Computed values

| compound | symmetry | case | method | result |
|---|---|---|---|---|
| NdP₅ | P2₁/m, No. 11 | - | DFT-r2SCAN | shear modulus of elasticity 38.5 GPa; Young's modulus 96.5 GPa; Poisson's ratio (μ) 0.25; density ρ 3.83 g/cm^3; bulk modulus −V(∂P/∂V) 60.7 GPa; universal anisotropy factor AU 0.72 |
| YbPtGe | Pnma, No. 62 | - | DFT-r2SCAN | imaginary part of the interband dielectric function at 3 eV 9.8; imaginary part of the interband dielectric function at 5 eV 8.3 |
| Ta2Pd5Ir5 | P2/c | 2 + 2 superlattice | DFT-r2SCAN | average volume per atom 14.9 Å^3/atom |
| MgHg₅Se₄Te₂ | P3m1, No. 156 | - | DFT-r2SCAN | lowest ω_opt(Γ) (< 0 if imaginary) 14.46 cm-1 |
| Ti₆C | R3̄, No. 148 | (0001) slab | DFT-r2SCAN | surface energy γ 2.29 J m-2 |
| Mg₄CeNdSi₄ | I4/mmm, No. 139 | - | DFT-HSE06 | calculated energy band gap 0.00 eV |
| C12H12CdN4O5S | P-1 | - | DFT-HSE06 | calculated minimum direct band gap 3.81 eV; calculated SOC-corrected band gap 3.81 eV |
| BaAsN | P6̄m2, No. 187 | - | r²SCAN+rVV10 | calculated minimum direct band gap 0.50 eV |